NaCo7F16 (space group I422, tetragonal)
functional: r2SCAN+U
unit cell volume (48 atoms): 511.7 Å³
volume per atom: 10.66 Å³

Ir2RhPt (space group I4/mmm, tetragonal)
functional: r2SCAN
volume of the unit cell (Z = 2): 114.6 Å³

Bi2InTe3SeCl (space group Cm, monoclinic)
functional: PBEsol+D3
volume of the unit cell (16 atoms): 462.4 Å³

Sc2C (discandium carbide) (space group P-3m1, trigonal)
functional: SOGGA
volume of the unit cell: 52.56 Å³
number of atoms in the cell: 3

CsRbMg2Cl6 (space group Fm-3m, cubic)
functional: r2SCAN
unit-cell volume: 1026 Å³
number of formula units Z: 4
volume per atom: 25.66 Å³

ReSeTe (space group R3m, rhombohedral)
functional: LDA
unit cell volume (hexagonal axes, Z = 3): 192.1 Å³

Ag2IrBr6 (space group Fm-3m, cubic)
functional: PET-OMat-S (machine-learned potential)
cell volume (36 atoms): 1008 Å³

Mg6RhO8 (space group Fm-3m, cubic)
functional: r2SCAN
cell volume V: 599.4 Å³
number of atoms in the cell: 60

ScGe2 (scandium digermanide) (space group Fddd, orthorhombic)
functional: PBEsol
conventional cell volume: 460.0 Å³
number of formula units Z: 8
volume per atom: 19.17 Å³

Na2GeSSe2 (space group Cmc2_1, orthorhombic)
functional: PBEsol
unit-cell volume: 655.0 Å³
number of atoms in the cell: 24
volume per atom: 27.29 Å³

ZrSiO4 (zirconium(IV) silicate) (space group F222, orthorhombic)
functional: PBEsol
unit cell volume (Z = 8): 911.9 Å³

In3Ga2PAs4 (space group Imm2)
functional: r2SCAN
unit cell volume: 511.2 Å³
number of atoms in the cell: 20